SrCrVO5 (#15) by r²SCAN with spin–orbit coupling => orbital moments (spins along b, Cr) -0.029 μB
YAgSeS (#166) by r2SCAN meta-GGA => field gradient Vzz (S) -0.49 ×10²¹ V/m², field gradient's asymmetry (S) 0.00, quadrupole coupling size (S) 0.831 MHz, highest NQR line (S) 0.415 MHz
BaCeS3 (#62) by r²SCAN+rVV10 => bulk over shear modulus 2.55, longitudinal sound speed 4.55 km/s, transverse sound speed 2.31 km/s, mean sound speed 2.58 km/s, Debye temperature 253 K, minimum lattice thermal conductivity 0.55 W/(m K)
chalcopyrite CuBS2, temperature: 600, carriers: holes, doping: 19 by r2SCAN meta-GGA => ratio of the best axis's peak power factor with holes at 600 K by AMSET to the worst axis's at that doping 1.8, peak figure of merit with holes at 600 K for an assumed lattice 1.08, holes' deformation potential 0.8 eV, electronic permittivity, as AMSET was given it 7.8, static permittivity, as AMSET was given it 9.1, polar phonon's effective energy 65 meV
antiperovskite MgCo3C (1 0 0) by r2SCAN meta-GGA => surface energy 2.07 J/m²
WAlO4 (#12) by r2SCAN meta-GGA => theoretical band gap 1.41 eV
CoNi2Ga (#123), using the PtNi2Ga cell parameters by DFT-LDA => density of states within about 0.2 eV of the Fermi level 1.272 states/eV per atom, mean Fermi velocity 1.823 10⁵ m/s, spin polarisation near the Fermi level -73.05 %, largest spin moment on one atom 1.250 μB
InTaO4(−111) with a TiN(001) overlayer by r²SCAN+rVV10 => spacing 1.91 Å